Simulation summary

Q: What does r²SCAN+SOC give for p-type carriers in lutetium silver silicide (LuAgSi) (P-62m, hexagonal) (remark: The undoped crystal's own electrons and holes change the coefficient by 10 μV/K or more up to 10²¹ per cm³ at 300 K, up to 10²¹ at 600 K and up to 10²¹ at 900 K, and the second set's often at heavier doping and lower temperature too. Those values, of which some even have their sign reversed, hang on the overlap, and on giving electrons and holes the same relaxation time. r2SCAN can close a real gap. HSE06 gives these bands no gap)?
A: The Seebeck coefficient at 600 K (doping 1e+18 per cm³) is -11 μV/K, the Seebeck coefficient at 600 K (doping 1e+19 per cm³) is -11 μV/K, the Seebeck coefficient at 600 K (doping 1e+20 per cm³) is -8 μV/K and the Seebeck coefficient at 600 K (doping 1e+21 per cm³) is 36 μV/K.

Q: What does r²SCAN+rVV10 give for C6H16Cl6N4O4Re (P-1, triclinic)?
A: The elastic constant (C45) is 3.4 GPa, the elastic constant (C46) is 1.5 GPa and the elastic constant (C56) is -0.3 GPa.

Task: estimate the r²SCAN+DMFT at 600 K result for barium chromium niobium oxide (BaCrNb4O8) (P4/m, tetragonal) (double counting: following, bands: r2scan, kelvin: 600).
Answer: magnetic ions' share of the states at the poorer edge of the gap by DMFT, taken as 0 if there is no gap or a wide band sets it 0.00 %

Task: estimate the PBEsol result for sodium yttrium ruthenium hydride (NaYRuH6) (F-43m, cubic) (-2.4% biaxial strain in the (111) plane).
Answer: volume 9.0 Å³ per atom

Q: What does B3PW91 give for strontium lanthanum ruthenium oxide (Sr2LaRuO6) (P-1, triclinic) (remark: not the ground state)?
A: The calculated band gap is 2.45 eV.

Task: estimate the HSE06 result for Na2LuMoO4(PO4) (Ibca, orthorhombic).
Answer: calculated least direct gap 5.73 eV and calculated band gap with spin-orbit coupling 5.65 eV

Q: What does r²SCAN+rVV10 give for cadmium telluride (CdTe) (P6_422, hexagonal)?
A: The mean on site force constant (Cd) is 68 N/m and the mean on site force constant (Te) is 97 N/m.

Task: estimate the HISS result for La2SeF2Cl2 (R-3m).
Answer: mean electron effective mass 0.60 electron masses

Task: estimate the r²SCAN+U result for AgCrMo2O8 (P-3m1).
Answer: density 4.54 g/cm³

Q: What does r²SCAN+rVV10 give for NiSc6Br10 (P-1)?
A: The energy above hull is 0.0 meV/atom, the cohesive energy is 4.33 eV/atom and the density is 4.23 g/cm³.

Task: estimate the r²SCAN+rVV10 result for rubidium potassium indium iodide (Rb3K2InI6) (C2/m, monoclinic).
Answer: calculated least direct gap with spin-orbit coupling 3.21 eV

Q: What does SevenNet-0 (machine-learned potential) give for CsH3Cd2S2O10 (C2/m, monoclinic) (remark: doubtful: it relaxed to a cell whose proportions differ from the given one's by over 8%)?
A: The volume is 14.8 Å³ per atom.

Q: What does r2SCAN give for the Mn-Ir-Al compound MnIr4Al5 (P4/mmm, tetragonal)?
A: The states at the Fermi level per eV per atom of its element (Mn 3d) is 0.50, the states at the Fermi level per eV per atom of its element (Ir 5d) is 0.15 and the states at the Fermi level per eV per atom of its element (Al 3p) is 0.082.

Q: What does PET-OMat-S (machine-learned potential) give for yttrium palladium aluminum silicide (Y3PdAl3Si2) (P-62m, hexagonal)?
A: The formation energy is -0.83 eV per atom.

Q: What does r²SCAN+rVV10 give for Ba2OSe (P4/nmm, tetragonal)?
A: The electron mass (in the ab plane) is 0.36 m_e and the electron mass (along c) is 1.1 m_e.

Task: estimate the r2SCAN result for the W-Ru compound WRu5 (P-62m, hexagonal) (remark: metallic, and in good metals electrons carry most of the heat).
Answer: electronic thermal conductivity by Wiedemann Franz at 300 K 45 W/(m K), bulk over shear modulus 1.71, longitudinal sound speed 6.60 km/s, transverse sound speed 3.78 km/s, mean sound speed 4.20 km/s, Debye temperature 521 K and minimum lattice thermal conductivity 1.4 W/(m K)

Task: estimate the r²SCAN+rVV10 result for the cubic RbBr(100)/orthorhombic ScAlN2(010) [wurtzite (10-10)] interface.
Answer: work of separation 0.891 J/m², shortest distance across 2.82 Å and interface dipole -1.04 eV

Task: estimate the r²SCAN+rVV10 shifted to the HSE06 gap result for PtIr2(NH3)10Cl10 (C2/m, monoclinic).
Answer: calculated onset above band gap 0.28 eV, onset of direct absorption at 10 per μm 2.48 eV, direct absorption at 589 nm 0.50 per μm and efficiency of an ideal solar cell 0.5 μm thick by direct absorption 14.1 %

Q: What does r²SCAN+SOC give for p-type carriers in ordered Mg0.5Hg0.5Se (Pmn2_1, orthorhombic) (remark: The undoped crystal's own electrons and holes change the coefficient by 10 μV/K or more up to 10¹⁸ per cm³ at 900 K, and the second set's often at heavier doping and lower temperature too. Those values hang on the gap, and on giving electrons and holes the same relaxation time. r2SCAN usually makes a gap too narrow. HSE06 gives these bands a gap of 1.28 eV)?
A: The Seebeck coefficient at 900 K (doping 1e+18 per cm³) is 493 μV/K, the Seebeck coefficient at 900 K (doping 1e+19 per cm³) is 436 μV/K, the Seebeck coefficient at 900 K (doping 1e+20 per cm³) is 250 μV/K and the Seebeck coefficient at 900 K (doping 1e+21 per cm³) is 110 μV/K.

Q: What does r²SCAN+rVV10 give for Zn2GeTe4 (I-42m, tetragonal)?
A: The elastic constant (C11) is 51.9 GPa, the elastic constant (C12) is 18.7 GPa, the elastic constant (C13) is 30.0 GPa, the elastic constant (C33) is 53.1 GPa, the elastic constant (C44) is 30.7 GPa and the elastic constant (C66) is 22.4 GPa.

Task: estimate the r2SCAN result for Y3AuS6 (P-1) (at 600 K).
Answer: frequency below which heat is carried in 100 nm grains (50%) 53 cm-1 and frequency below which heat is carried in 100 nm grains (90%) 134 cm-1

Q: What does r²SCAN with HSE06 band edges give for Mg on Sc's site in KScO2 (R-3m) (remark: further charges may be stable)?
A: The transition level above valence band (0/-1) is 1.05 eV and the transition level below conduction band (0/-1) is 4.31 eV.

Task: estimate the r2SCAN result for rubidium neodymium telluride (RbNdTe4) (P4/nbm, tetragonal) (remark: 4f moments left out).
Answer: net magnetic moment 0.00 μB per atom

Task: estimate the DD-RSH-CAM result for ordered Ge0.5Si0.5C (P-6m2, hexagonal) (at 1.5 GPa).
Answer: calculated band gap 2.14 eV

Q: What does r²SCAN+U give for bismuth iron oxide (Bi2FeO6) (P321, trigonal)?
A: The log moment slope with log volume is -0.04 and the hydrostatic bulk modulus is 144 GPa.

Task: estimate the r²SCAN+rVV10 result for C3H5N7O7 (Pc).
Answer: mean electron effective mass 16.00 electron masses

Q: What does r2SCAN give for the Ce-Pu-Mg-Hg compound CePuMg2Hg4 (R-3m, rhombohedral)?
A: The resistivity times mean free path along worst axis is 25.7 ×10⁻¹⁶ Ω m².

Q: What does r²SCAN+rVV10 give for the cubic CsHgF3(110)/cubic Mg2Sn(110) interface?
A: The work of separation is 2.44 J/m² and the shortest distance across is 1.88 Å.

Q: What does r²SCAN+rVV10 give for the La-Mg-Bi compound LaMg3Bi3 (P6_3/m, hexagonal)?
A: The calculated least direct gap is 0.79 eV and the calculated band gap with spin-orbit coupling is 0.28 eV.

Q: What does r2SCAN give for Na2Y2B2TeO10 (P21/c)?
A: The electronic permittivity is 3.17, the ionic permittivity is 6.51, the refractive index is 1.78, the birefringence is 0.024, the reflectance below the gap is 0.079 and the electronic polarisability is 20.6 Å³ per formula unit.

Task: estimate the r2SCAN result for titanium nickel phosphide (TiNiP) (P-62m, hexagonal).
Answer: mean Bader basin volume (Ti) 9.4 Å³, mean Bader basin volume (Ni) 11.4 Å³ and mean Bader basin volume (P) 16.3 Å³

Q: What does r2SCAN give for the Er-Cd-Ga compound ErCdGa (P-62m, hexagonal)?
A: The interband ε2 (3 eV) is 18 and the interband ε2 (5 eV) is 6.6.